## MoSe4I (P-1)
r2SCAN+rVV10 results
unsigned quadrupole coupling constant (QCC) of I: 690 MHz
highest pure quadrupole resonance frequency of iodine: 201 MHz

## Zr2CoAl3 (P63/mmc)
r2SCAN meta-GGA results
unsigned quadrupole coupling constant (QCC) of Co: 30.2 MHz
highest pure quadrupole resonance frequency of cobalt: 6.47 MHz
EFG tensor eigenvalue Vzz for Al: -1.53 ×10²¹ V/m²
Al quadrupolar asymmetry parameter ηQ: 0.39
unsigned quadrupole coupling constant (QCC) of Al: 5.43 MHz
highest pure quadrupole resonance frequency of aluminum: 1.58 MHz